DFT results

1. hexagonal cesium platinide (#194): r2SCAN unit cell volume 228.2 Å³, number of atoms in the cell 6
2. Mo2GeSi3 (P4/nmm): r2SCAN unit-cell volume 165.2 Å³, number of formula units Z 2, volume per atom 13.77 Å³
3. monoclinic K3Ba2NpS6 (#12): r2SCAN+rVV10 cell volume 716.4 Å³, number of formula units Z 2
4. tetragonal Zr2Ag (#139): PBEsol cell volume 123.4 Å³, number of formula units Z 2
5. TiAl2 (P-3m1): PBEsol unit cell volume (3 atoms) 48.90 Å³
6. monoclinic GdCoC2 (#9): r2SCAN unit cell volume 195.8 Å³, number of formula units Z 4, volume per atom 12.24 Å³
7. tetragonal K2V4O9 (#82): r2SCAN+U volume of the unit cell (60 atoms) 877.8 Å³, volume per atom 14.63 Å³
8. orthorhombic Ti2NbCuAl4 (#47): PBEsol unit cell volume 121.6 Å³, number of atoms in the cell 8
9. monoclinic Ga2Al3As3Sb2 (#8): PET-OMAD-S (machine-learned potential) unit cell volume 503.1 Å³, number of formula units Z 2
10. orthorhombic AuAl (#65): LDA volume of the conventional unit cell (Z = 2) 64.55 Å³, volume per atom 16.14 Å³
11. tetragonal CsFeF4 (#123): r2SCAN volume of the unit cell (Z = 1) 101.0 Å³, volume per atom 16.84 Å³
12. tetragonal HfZr4Cu (#123): PBEsol unit-cell volume (6 atoms) 121.8 Å³